Computed values

r2SCAN+D3(BJ) run on L12 Ag3Mg finished: average DOS within approximately ±0.2 eV of the Fermi level = 0.271 states/eV per atom, mean magnitude of the group velocity on the Fermi surface = 12.84 10⁵ m/s
revPBE run on AlB2-type titanium diboride finished: average DOS within approximately ±0.2 eV of the Fermi level = 0.126 states/eV per atom
BLYP run on Al1 Mo1 Ru2 in #123, keeping the TiRu2Al lattice finished: average DOS within approximately ±0.2 eV of the Fermi level = 0.643 states/eV per atom, mean magnitude of the group velocity on the Fermi surface = 3.970 10⁵ m/s
GGA-PBEsol run on WNbSi4 in P4/mmm finished: average DOS within approximately ±0.2 eV of the Fermi level = 0.238 states/eV per atom, Hill shear modulus = 169.9 GPa, modulus of elasticity (Hill average) = 400.4 GPa, second-order elastic constant C11 = 340.7 GPa, second-order elastic constant C12 = 147.4 GPa, second-order elastic constant C13 = 105.0 GPa
GGA-PBE run on Ge in Ia-3 finished: average DOS within approximately ±0.2 eV of the Fermi level = 0.199 states/eV per atom, total-energy difference E − E_P63/mmc = 127.8 meV per atom
PBE+rVV10L run on cubic trivanadium silicide finished: average DOS within approximately ±0.2 eV of the Fermi level = 1.506 states/eV per atom
GGA-PBEsol run on TaNbAg2 in P4/mmm (remark: doubtful) finished: average DOS within approximately ±0.2 eV of the Fermi level = 0.917 states/eV per atom
vdW-DF-cx run on Pt1 Te1 in #194, keeping the ZrTe lattice (remark: doubtful) finished: average DOS within approximately ±0.2 eV of the Fermi level = 0.782 states/eV per atom, mean magnitude of the group velocity on the Fermi surface = 4.865 10⁵ m/s